Simulation summary

Calculations on OF7P (space group P1, No. 1) with r2SCANh yield a unit cell volume of 137.2 Å³ and a number of formula units Z of 1.
Calculations on Al2B3N5 (space group I-4m2, No. 119) with PET-MAD-S 1.6 (machine-learned potential) yield a volume of the unit cell (20 atoms) of 150.7 Å³.